Simulation summary

formula & space group & functional & unit cell volume (Z = 2) [Å³] & volume per atom [Å³] \\
\hline
C$_{32}$H$_{28}$CaO$_{14}$PbS$_{4}$ & C2/m & r²SCAN+rVV10 & 1658 & 10.36 \\